1. I-42d AgGaTe2(101) on P63/mmc MoTe2(0001): r2SCAN+rVV10 with HSE06 band edges valence band offset (film relative to the substrate) 0.112 eV, conduction band offset (film relative to the substrate) -0.0377 eV
2. ferroelectric orthorhombic ZrO2(110) with a chalcopyrite AgAlTe2(110) overlayer: r2SCAN+rVV10 with HSE06 band edges valence band offset (film relative to the substrate) 3.25 eV, conduction band offset (film relative to the substrate) -0.29 eV